With AMSET without the carriers' screening of phonons (r2SCAN's bands fitted to HSE06's, with spin-orbit coupling), we obtain for CuBS2 in #122 a relative contribution of polar optical phonons to electron scattering in the pure crystal at 600 K of 91 %, a thermoelectric power factor (PF) anisotropy ratio, best/worst axis, with electron doping optimised for the best axis (AMSET, T = 600 K) of 1.2, an AMSET power factor at 600 K and optimal electron doping along the most favourable axis of 30.1 μW/(cm K²), an electron conductivity σ_n at 600 K (10¹⁹ electrons/cm³, AMSET) of 122 S/cm and an electron drift mobility μ computed using AMSET at a carrier density of 10¹⁹ cm⁻³ and 600 K of 76 cm²/Vs.